formula & space group & system & functional & remark & net magnetic moment [μB per atom] \\
\hline
Sc$_5$Mg$_2$ & I4/mmm & - & r²SCAN & - & 0.25 \\
β-TaON & P2$_1$/c & - & HSE06+D3 & - & 0.00 \\
FePd$_5$ & - & slab model of the (010) surface, about 11 Å thick, with nickel in place of the outermost palladium & HSE06 & doubtful: the result may owe much to the strain of another method's geometry & 1.12 \\
Sc3Mn2IrSnGe2 & Amm2 & +4.5% uniaxial strain along [010], other dimensions held & PBEsol & - & 0.67 \\
CaMnOSe & Pca2$_1$ & - & r²SCAN & - & 0.00 \\
AuSnO(BO$_3$) & P$\bar{1}$ & - & r²SCAN+rVV10 & - & 0.00 \\
KReO4 & P21/c & - & r²SCAN+rVV10 & - & 0.00 \\
Ba2La3NpN6 & C2/m & - & r²SCAN & - & 0.13 \\
CsLiUI6 & P-31c & - & r²SCAN+U & - & 0.00 \\
HfNbMn$_4$ & F$\bar{4}$3m & - & r²SCAN & - & 0.00 \\
CrSnF4 & C2/c & - & r²SCAN+U & - & 0.67 \\
Rh7Au5Be10 & R-3m & - & r²SCAN & - & 0.00 \\